Computed values

crystal, space group, case, method, result
ZnMnLa₂As₂S₂, "P4̄m2, No. 115", -0.5% equibiaxial strain in (100), DFT-PBEsol, volume per atom 21.9 Å3/atom
tetragonal Cu₂CdSnS₄(001) on cubic SrTiO₃(100), -, -, r2SCAN+rVV10 with HSE06 band edges, ΔEv (film relative to the substrate) 1.44 eV; ΔEc (film relative to the substrate) -0.828 eV